First-principles data

r²SCAN+rVV10 shifted to the HSE06 gap gives C12H16Br2N2Na2O7S2 in C2, #5 a long-wavelength refractive index of 1.72, a clamped-ion dielectric permittivity ε(∞) of 2.97, a refractive index at a wavelength of 589 nm of 1.75, a birefringence Δn at long wavelengths of 0.072, an optical anisotropy Δn (589 nm) of 0.080 and a V-number of 31.
r²SCAN+U gives beta-CsCoO2 a mass per unit volume of 4.80 g/cm3 and an E_compound − E_competing phases of -23 meV/atom.
r²SCAN+rVV10 gives Rb2Pb2PaS6 in C2/m, #12 an electric field gradient V_zz at Rb of -4.82 ×10²¹ V/m², a η_Q(Rb) of 0.41, a Rb quadrupolar coupling constant C_Q (absolute value) of 15.6 MHz, a highest pure quadrupole resonance frequency of rubidium of 7.99 MHz, an electric field gradient V_zz at Pb of 3.98 ×10²¹ V/m² and a η_Q(Pb) of 0.03.
r²SCAN shifted to the HSE06 gap predicts that MgBeSi2As4 in I-4, #82 has a calculated absorption onset relative to the band gap of 0.50 eV, a direct absorption onset at α = 10 μm⁻¹ of 2.70 eV, a direct optical absorption coefficient α at λ = 589 nm of 0.36 per μm and an ideal solar cell efficiency η (thickness L = 0.5 μm, direct absorption) of 15.1 %.
DFT-r2SCAN predicts that Ti2CrPtN in P4/mmm, #123 (remark: With all its spins parallel, the crystal lies 67 meV per spin above this order in r2SCAN, which is far less than in the model. So its spins don't follow the model, and none of these values can be relied on) has an average spin moment m_s per Cr site including the moments it induces of 2.71 μ_B.
r²SCAN+rVV10 predicts that Ba3CeTe7 in Imm2, #44 has a mass per unit volume of 5.77 g/cm3, an E_compound − E_competing phases of 61 meV/atom and a cohesive energy of the solid of 4.12 eV per atom.
DFT-PBEsol gives vanadium aluminum carbide MAX phase (under uniaxial strain of +4.5% in the [1-100] direction, other dimensions fixed) an average DOS within approximately ±0.2 eV of the Fermi level of 0.595 states/eV per atom, an E_strain of 24.89 meV/atom and a uniaxial stress (tension positive) of 14.32 GPa.
r²SCAN with HSE06 band edges predicts that a Zr substitutional on Tb in Tb3CuSiSe7 in P63, #173 has a non-4f unpaired-electron count for net charge +1 of 0.00, a non-4f unpaired-electron count for net charge 0 of 1 and a non-4f unpaired-electron count for net charge -1 of 2.
r²SCAN+rVV10 with HSE06 band edges predicts that Sr on Ag's site in BaAgSb in P63/mmc has an unpaired-electron count n_unp at a net charge of +1 of 0.00 and an unpaired-electron count n_unp at a net charge of 0 of 1.
DFT-r2SCAN predicts that Nb2Ni3Ge in P63/mmc, #194 has a DOS(E_F) of 0.52 per eV per atom.
DFT-r2SCAN predicts that Y4AlSe2S in P2/m has a ρλ product along the least favorable axis of 29.0 ×10⁻¹⁶ Ω m².
DFT-r2SCAN predicts that Mo6Cr7 in R-3m, #166 has a cell volume per atom of 13.5 Å³ per atom.